Computed values

Calculations on LuAlO3 [P21/m] with r2SCAN (remark: without LO-TO splitting) yield a highest zone-center phonon of 765 cm⁻¹.